Compound  Symmetry  Method  Calculated E_g^dir [eV]
K3TlS2  Pn-3m  DFT-HSE06  1.41